Q: What does r2SCAN's bands fitted to HSE06's (without spin-orbit coupling) give for chalcopyrite AgGaSe2 (temperature: 600, bands: hse06, carriers: holes, doping: 19)?
A: The E_g (HSE06) of the input bands is 1.39 eV.